SnGe4C (I-4m2, No. 119), +1.5% (001) biaxial strain, out-of-plane dimension fixed | PBEsol+SOC (remark: doubtful: the average over energy may be far from the value at the Fermi level itself, and can even change the other way) | density of electronic states g(E) within roughly 0.2 eV on either side of the Fermi level 0.213 states/eV per atom
Ca2SnS3 (Immm) | r2SCAN shifted to the HSE06 gap | calculated optical absorption onset relative to E_g 0.03 eV | direct absorption edge (α = 10 μm⁻¹) 2.14 eV | theoretical maximum power conversion efficiency of a 0.5 μm thick solar cell from direct absorption 22.7 %
Tm3Rh3Ga8 intermetallic (Immm, No. 71) | r²SCAN | number of electrons in occupied 4p states per Ga atom 2.2 | DOS-weighted average of E − E_F over occupied Ga 4p states -3.44 eV
monoclinic zirconium dioxide, complex of Cl replacing O and a Zr vacancy | r²SCAN (remark: Cl_O–v_Zr(0) can rearrange into a lower defect; the host may rearrange around Cl_O–v_Zr(0); Cl_O–v_Zr can rearrange into a lower defect) | metastable acceptor level (-/0) above E_v 0.55 eV
MgNiRh4In2 intermetallic (P4/mmm, No. 123) | r²SCAN | σ_abs/V for a small spherical nanoparticle in water at λ = 400–700 nm 17 μm²/μm³ | σ_abs/V for a small spherical nanoparticle in water at λ = 700–1350 nm 4.4 μm²/μm³
chalcopyrite copper aluminum telluride | r2SCAN+rVV10 and r2SCAN | stiffness matrix element C11 82.2 GPa | stiffness matrix element C12 46.7 GPa | stiffness matrix element C13 47.9 GPa | stiffness matrix element C33 82.1 GPa | stiffness matrix element C44 36.7 GPa | stiffness matrix element C66 36.2 GPa
CoNb4Te4 (Pbam) | r2SCAN+rVV10 | Co-projected spin moment magnitude from a calculation with spin-orbit coupling 1.28 μ_B
La6Ti2O5S8 (P2_1/m, No. 11) | r²SCAN | number of electrons in occupied 2p states per O atom 4.8 | barycentre of the filled part of the O 2p band referenced to the valence band edge E_v -3.66 eV | number of electrons in occupied 3p states per S atom 4.6 | barycentre of the filled part of the S 3p band referenced to the valence band edge E_v -1.66 eV